DFT results

r2SCAN run on Mn2IrGe [#123] finished: density = 11.06 g/cm³, energy above competing phases = 17 meV/atom, cohesive energy = 4.71 eV/atom, states at Fermi level = 0.36 per eV per atom
PBEsol run on TiTaCN [#123] finished: volume = 10.2 Å³ per atom
HSE06@PBE run on Rb3AgBr4 [Pm-3m] finished: calculated band gap = 2.76 eV
PBE run on Tl4TiS4 [#9] finished: density = 5.77 g/cm³, energy above competing phases = -59 meV/atom, cohesive energy = 3.57 eV/atom
r2SCAN run on Cu2CdBr4 [#82] finished: density = 4.87 g/cm³, energy above competing phases = 51 meV/atom, cohesive energy = 2.65 eV/atom
PBEsol, at 300 K with vibrations run on TaRe [#221] finished: volume at 300 K with vibrations by PBEsol = 16.01 Å³ per atom
r2SCAN+U fit to orders run on NaMnF3 [R3m], transition: Néel finished: Curie-Weiss temperature by the fit to orders = -115 K [lab value: NaMnF3 (distorted perovskite, Pnma): Curie-Weiss temperature = -117 K (from high-temperature susceptibility)]
r2SCAN+rVV10 run on La3H8 [#71] finished: volume = 11.9 Å³ per atom
HSE06 run on CuScTe2 [#9] finished: net moment = 0.00 μB per atom
r2SCAN run on Zr3NiIr2Bi3 [Imm2] finished: net moment = 0.00 μB per atom
PBEsol run on AlB2-type TaB2 [P6/mmm], at 9 GPa (remark: without LO-TO splitting) finished: top optical phonon = 852 cm⁻¹
HSEsol run on AlBS3 [#15] finished: calculated least direct gap = 1.82 eV, density = 2.94 g/cm³, energy above competing phases = 82 meV/atom
B3LYP run on BeZn2S3 [#156], (10-10)-plane biaxial strain: +2% finished: calculated smallest direct gap = 4.206 eV
r2SCAN run on RbTl3 [#194] finished: energy of formation = -0.10 eV per atom
PBEsol run on Ac2Ni2I [#187] finished: resistivity at 300 K = 61.7 μΩ cm
PET-OMat-S (machine-learned potential) run on ordered Ta0.25Nb0.75 [#123] finished: elastic constant C11 = 222.6 GPa, elastic constant C12 = 147.9 GPa, elastic constant C13 = 147.6 GPa, elastic constant C33 = 224.0 GPa, elastic constant C44 = -1.24 GPa
r2SCAN+rVV10 run on CsPdBr3 [#69] finished: net moment = 0.00 μB per atom
derived from harmonic phonons (r2SCAN, with PBEsol's Born charges) run on Cu2CdB2O6 [#14] finished: harmonic heat capacity per volume at 298 K by r2SCAN = 2.51 MJ/(m³·K)
r2SCAN+rVV10 run on Sr2GeS4 [#4] finished: energy of formation = -1.66 eV per atom
r2SCAN run on Ba3SrLu2Bi2O12 [#115] finished: density = 7.88 g/cm³, energy above competing phases = 22 meV/atom, cohesive energy = 5.41 eV/atom
isotropic Eliashberg theory in PBEsol run on Ba3Pd2 [#166] finished: superconducting temperature by isotropic Eliashberg theory = 0.0 K
PBE run on WMoSi4 [Cmmm], (100) surface, 4.6 Å film finished: mean distance to the nearest neighbour = 2.535 Å, distance between the film's outermost nuclei = 2.494 Å, shortest distance between two atoms = 2.530 Å
PET-OMat-S+D3(BJ) (machine-learned potential) run on ordered Sc0.5In0.5N [#156] finished: energy of formation = -0.92 eV per atom
r2SCAN+rVV10 run on NaBiP2S6 [#146] finished: density = 3.44 g/cm³, energy above competing phases = 21 meV/atom, cohesive energy = 3.49 eV/atom
PBEsol run on ordered Sc0.5Ga0.5N [#156] finished: bulk modulus = 157 GPa
LDA run on GeSi5 [#12] (remark: doubtful: the gap is so narrow that the bands may be inverted) finished: mean electron mass = 0.27 electron masses
r2SCAN+rVV10 run on Li2HgIn2 [I4/mmm] finished: share of sunlight that a flat surface absorbs = 20 %, plasmonic quality −ε1/ε2 at 633 nm = 1.14, reflectance at 633 nm = 79 %, transmittance of daylight through a film 10 nm thick = 16 %, contrast of the reflectance between polarisations at 633 nm = 9 points, ratio of the second-greatest to the greatest of the three principal plasma energies = 1
r2SCAN run on Sc3ZnC4 [#71] finished: energy of formation = -0.45 eV per atom
PET-MAD-S 1.6 (machine-learned potential) run on NaCdSi [#129] finished: elastic constant C44 = 17.79 GPa, Poisson's ratio (Hill average) = 0.258, longitudinal speed of sound in a polycrystal = 3.340 km/s, transverse speed of sound in a polycrystal = 1.907 km/s, elastic Debye temperature = 221.5 K
anisotropic Eliashberg theory in PBEsol run on BaC [#12] finished: superconducting temperature by anisotropic Eliashberg theory = 0.0 K
PBEsol run on CsCl-type SiRu finished: bulk modulus = 278 GPa
HSE06@PBE run on Ge5Si3 [Cm], +4.5% uniaxial strain along [100], other dimensions held finished: calculated band gap = 0.68 eV